Pnma IrSi(101) on Fm-3m Au(111), fit 2 was studied in r²SCAN+rVV10, where its work per unit area to separate the interface into two free surfaces equals 2.58 J/m^2, its shortest distance across the interface equals 2.39 Å and its work function difference (film minus the substrate) equals -0.0856 eV.
F-43m CdSe(100) on I-42d CdSnAs2(100), fit 3 was studied in r²SCAN+rVV10, where its reversible work per unit area to separate the interface into two free surfaces equals 1.21 J/m^2, its minimum film–substrate interatomic distance equals 2.58 Å and its interface dipole barrier equals 0.17 eV.
CaZrO₃(001) on top of SrP(10-10) was studied in r²SCAN+rVV10, where its work per unit area to separate the interface into two free surfaces equals 1.25 J/m^2, its shortest distance across the interface equals 2.42 Å and its potential step due to the interface dipole equals -0.327 eV.
Within r²SCAN+rVV10, TiN(001) on YF3(111) (β-YF3 structure) (remark: this method failed a lab check: a work of adhesion's change between two substrates) is found to have a reversible work per unit area to separate the interface into two free surfaces of 0.92 J/m^2, a work of adhesion (capped at twice the metal surface energy) of 0.92 J/m^2 and a contact angle θ of 119 °.